Computed values

[HSE06] gallium mononitride, Be–Sn complex (Be_Ga–Sn_Ga): binding energy (Fermi energy at the valence band edge, energy cost of separating the pair) = 0.15 eV, binding energy (Fermi energy at mid-gap, energy cost of separating the pair) = 0.56 eV, binding energy (Fermi energy at the conduction band edge, energy cost of separating the pair) = 0.56 eV, binding energy (neutral defects, energy cost of separating the pair) = 3.35 eV
[HSE06] ordered Hf₀.₅Zr₀.₅O₂ (space group Pc), Al–H complex (Al_Zr–Hᵢ), alloy with ordered site occupancy: binding energy (Fermi energy at mid-gap, energy cost of separating the pair) = 0.81 eV, binding energy (Fermi energy at the conduction band edge, energy cost of separating the pair) = -0.01 eV, binding energy (neutral defects, energy cost of separating the pair) = 5.05 eV